Computed values

Cs2MnCl4 (cesium tetrachloromanganate(II)) (space group P2_1/m, monoclinic) | hybrid DFT (HSE06) | theoretical minimum vertical gap between the valence and conduction bands: 5.35 eV
Ti2Ge (space group Pnma, orthorhombic), (2 1 0) facet, slab: large | DFT (r2SCAN) | ΔE_F* (r2SCAN): -2.729 eV
La2InGa2 (space group P4/mbm) | DFT (r2SCAN) | reflectance at a wavelength of 450 nm: 56 % | reflectance at a wavelength of 550 nm: 58 % | reflectance at a wavelength of 633 nm: 58 % | reflectance at a wavelength of 650 nm: 58 %
ordered Cs0.5K0.5EuSb (space group P4mm, tetragonal) | r²SCAN+rVV10 | occupied Eu 4f band center relative to the valence band maximum: -0.09 eV | 5s orbital population per Sb atom (occupied states): 1.6 | occupied Sb 5s band center relative to the valence band maximum: -8.59 eV | 5p orbital population per Sb atom (occupied states): 4.2 | occupied Sb 5p band center relative to the valence band maximum: -1.74 eV
C4H6CdClN3O3S (space group P-1), (10-1) surface, ending in O (out of OH) over H (out of HS), S (out of HS), CO2H, H (out of OH) and C | r²SCAN+rVV10 | O surface-atom displacement along the outward normal, referenced to the slab center: 0.03 Å
Ag3PO4 (silver phosphate) (space group P-3m1, trigonal) | an optimally tuned hybrid (PBE-based, with a spin-orbit correction) | theoretical smallest vertical gap minus fundamental gap at the optimally tuned hybrid level: 0.75 eV
In4AlN2Sb3 (space group R3m, rhombohedral) | MS0 (remark: doubtful) | N(E) within ~0.2 eV of EF: 0.177 states/eV per atom
PbTi2O5 (space group Pmmn), (001) surface, ending in Pb over 2 O and 2 Ti | DFT (r2SCAN) | specific surface energy: 0.51 J/m²